Calculated properties

- Ni2Ge (space group P63/mmc): PET-OMAD-S (machine-learned potential) unit-cell volume 68.47 Å³, number of formula units Z 2, volume per atom 11.41 Å³
- SnLa₂Se₄ (space group I4̄2d): r2SCAN unit-cell volume 758.0 Å³, number of atoms in the cell 28
- WCuAl4 (space group I4/mmm): EAM (force field) unit-cell volume (Z = 2) 247.7 Å³
- Zr₅HfC₆ (space group C2/m): r2SCAN unit-cell volume (24 atoms) 311.5 Å³
- TaTiSi (space group I4/mmm): PBEsol (remark: doubtful: it relaxed to a cell whose proportions differ from the given one's by over 8%) unit-cell volume (Z = 4) 194.5 Å³, volume per atom 16.21 Å³
- Ta3W5 (space group Pmmm): r2SCAN unit-cell volume (Z = 1) 132.8 Å³, volume per atom 16.60 Å³
- Sn₂SiHfO₈ (space group Pmmm): MACE-MPA-0 (machine-learned potential) unit-cell volume 138.6 Å³, number of formula units Z 1, volume per atom 11.55 Å³
- Ag₆SbPTe₆ (space group R3m): PBEsol unit-cell volume (hexagonal axes, Z = 3) 1131 Å³, volume per atom 26.93 Å³
- iridium disulphide (IrS₂) (space group P4₂/mnm): TM unit-cell volume (6 atoms) 104.6 Å³
- Ge2SSeTe2 (space group Pm): rVV10 unit-cell volume 178.0 Å³, number of atoms in the cell 6
- RuTi₂Si₂ (space group C2/m): PET-MAD-S 1.6 (machine-learned potential) unit-cell volume 145.2 Å³, number of formula units Z 2, volume per atom 14.52 Å³
- hexagonal diamond (carbon): rev-vdW-DF2 unit-cell volume (4 atoms) 22.86 Å³
- TlHg₂Sr (space group Fm3̄m): PBEsol unit-cell volume 423.5 Å³, number of atoms in the cell 16
- Zn₃GeN (space group Pm3̄m): WC unit-cell volume 70.35 Å³, number of atoms in the cell 5
- Zr2TaNbGe2 (space group P-4m2): optB86b-vdW unit-cell volume 112.0 Å³, number of formula units Z 1
- WFe (space group Cmmm): r2SCAN unit-cell volume 156.5 Å³, number of formula units Z 6